Simulation summary

* Hg4TaCl6 [C2/m], no spin: r2SCAN+rVV10 V/N 26.3 Å^3/atom
* InS2Ta [P21/m, no. 11]: r2SCAN+rVV10 mass density 7.08 g/cm³, energy relative to the most stable decomposition products 103 meV/atom, cohesion energy 5.20 eV per atom, total DOS at the Fermi energy 0.43 per eV per atom
* K2CdCl4 [I4/mmm]: PBEsol (remark: doubtful) orientationally averaged effective hole mass (harmonic average) 0.734 m_e
* Al3InO6 [R3, no. 146], Zn-for-Al substitution (Zn(Al)) (site 2 of 3), 1 in 12: PBEsol lattice constant a 4.981 Å, unit-cell parameter c 13.45 Å, mean dopant–neighbour distance over the 6 closest atoms 2.083 Å, change in cell volume per atom 1.603 %
* F6NiRb2 [Fm-3m, no. 225]: r2SCAN+rVV10 calculated electronic band gap 2.57 eV
* InCl [Fm-3m]: r²SCAN electron band mass 0.30 m_e
* Al2Cs2O5 [C2/m, no. 12]: an optimally tuned hybrid with spin-orbit coupling calculated electronic band gap 7.17 eV
* InAl2N3 [P3m1], on the lattice of GaAl2N3: LDA (VWN) calculated minimum direct band gap 1.586 eV
* Al6HgZn [P4/mmm, no. 123], +2.4% biaxial strain in the (110) plane: PBEsol (remark: doubtful) E_strain 5.255 meV/atom
* InSe-based alloy (GaSe fraction: 10%, dopant: Cd, doping level: 10^16.65/cm³, growth temp.: 650 °C, anion share: 0.75): r2SCAN (remark: in holes, at the solubility limit) log10 of the doping limit per cubic centimeter 17.86
* Al [Fm-3m]: PW91 calculated electronic band gap 0.00 eV; vs observed: band gap = 0 eV (a metal, no gap)
* TlSe-type GaInSe2: r2SCAN+rVV10 modulus of rigidity 19 GPa, Young's modulus 48 GPa
* In4Rh2Zr5 [Pbam, no. 55]: r²SCAN magnetization M 0.00 Bohr magnetons per atom
* IrMgO6Sr2 [C2/m, no. 12]: r²SCAN magnetization M 0.00 Bohr magnetons per atom
* O6SnSr2Zr [Pmna, no. 53]: HSE06@PBE calculated electronic band gap 4.11 eV
* Zn4SeTe3 [P-4m2]: HSE06@PBE calculated electronic band gap 2.05 eV